DFT results

Q: What does DFT-r2SCAN give for Pd$_{7}$AgGe$_{2}$ (I4/mmm)?
A: The permittivity at 633 nm (ε1) is -7.5 and the permittivity at 633 nm (ε2) is 15.

Q: What does r2SCAN+rVV10 give for CsAmS$_{2}$ (R$\bar{3}$m)?
A: The permittivity at 633 nm (ε1) is 6.6 and the permittivity at 633 nm (ε2) is 1.4.

Task: estimate the DFT-r2SCAN result for RhY<sub>4</sub>SeS<sub>2</sub> (P2/m, No. 10).
Answer: permittivity at 633 nm (ε1) 6.5 and permittivity at 633 nm (ε2) 5.5

Task: estimate the DFT-r2SCAN result for Ca$_{2}$YZn$_{3}$ (P4/mmm).
Answer: permittivity at 633 nm (ε1) -2.8 and permittivity at 633 nm (ε2) 12

Task: estimate the DFT-r2SCAN result for Ba$_{2}$ZnIn$_{3}$Al$_{4}$ (P$\bar{4}$m2).
Answer: permittivity at 633 nm (ε1) 2.6 and permittivity at 633 nm (ε2) 30

Task: estimate the DFT-r2SCAN result for LaRh$_{2}$AsP (P4/nmm).
Answer: permittivity at 633 nm (ε1) -0.79 and permittivity at 633 nm (ε2) 17

Q: What does DFT-r2SCAN give for NiSbF (Pmmn)?
A: The permittivity at 633 nm (ε1) is 0.22 and the permittivity at 633 nm (ε2) is 14.

Q: What does DFT-r2SCAN give for Fe$_{6}$CoRh (Cmmm)?
A: The permittivity at 633 nm (ε1) is -0.08 and the permittivity at 633 nm (ε2) is 22.

Task: estimate the DFT-r2SCAN result for MgNi2Ga3 (Cmcm).
Answer: permittivity at 633 nm (ε1) -4.7 and permittivity at 633 nm (ε2) 14

Task: estimate the DFT-r2SCAN result for Nb$_{2}$Zn$_{3}$Al$_{3}$ (Pmmm).
Answer: permittivity at 633 nm (ε1) 8.1 and permittivity at 633 nm (ε2) 17

Task: estimate the r2SCAN+rVV10 result for NbS2 (R-3m).
Answer: permittivity at 633 nm (ε1) -0.83 and permittivity at 633 nm (ε2) 5.8

Task: estimate the DFT-r2SCAN result for Zr$_{8}$Bi (I4/mmm).
Answer: permittivity at 633 nm (ε1) -3.1 and permittivity at 633 nm (ε2) 24

Task: estimate the DFT-r2SCAN result for CrNi5 (P-62m).
Answer: permittivity at 633 nm (ε1) -13 and permittivity at 633 nm (ε2) 26

Task: estimate the DFT-r2SCAN result for SnNbSe$_{2}$ (P6$_{3}$/mmc).
Answer: permittivity at 633 nm (ε1) 2.2 and permittivity at 633 nm (ε2) 11

Task: estimate the r2SCAN+U result for AgMnO$_{3}$ (Im$\bar{3}$).
Answer: permittivity at 633 nm (ε1) 5.9 and permittivity at 633 nm (ε2) 5.6

Q: What does DFT-r2SCAN give for SrCa$_{2}$Ga$_{2}$Si$_{2}$ (Immm)?
A: The permittivity at 633 nm (ε1) is 13 and the permittivity at 633 nm (ε2) is 12.

Task: estimate the DFT-r2SCAN result for HfZr$_{2}$Co (Pnma).
Answer: permittivity at 633 nm (ε1) -0.78 and permittivity at 633 nm (ε2) 24

Q: What does DFT-r2SCAN give for Hf3MnCo2 (P4/mmm)?
A: The permittivity at 633 nm (ε1) is 11 and the permittivity at 633 nm (ε2) is 17.

Task: estimate the DFT-r2SCAN result for Sr$_{2}$YS$_{3}$ (P$\bar{3}$m1).
Answer: permittivity at 633 nm (ε1) 0.16 and permittivity at 633 nm (ε2) 0.96

Task: estimate the DFT-r2SCAN result for SrRh6Ge4 (P-6m2).
Answer: permittivity at 633 nm (ε1) 1.2 and permittivity at 633 nm (ε2) 23

Q: What does DFT-r2SCAN give for Mg2Rh2Ge (Immm)?
A: The permittivity at 633 nm (ε1) is -2.0 and the permittivity at 633 nm (ε2) is 10.

Q: What does r2SCAN+rVV10 give for Ca$_{2}$Sc$_{2}$Sb$_{2}$P (I4/mmm)?
A: The permittivity at 633 nm (ε1) is 11 and the permittivity at 633 nm (ε2) is 9.2.

Task: estimate the DFT-r2SCAN result for Ca$_{6}$Ga$_{5}$ (Immm).
Answer: permittivity at 633 nm (ε1) -7.2 and permittivity at 633 nm (ε2) 8.5

Q: What does DFT-r2SCAN give for Li5Pd6Sn (Cmmm)?
A: The permittivity at 633 nm (ε1) is -9.7 and the permittivity at 633 nm (ε2) is 15.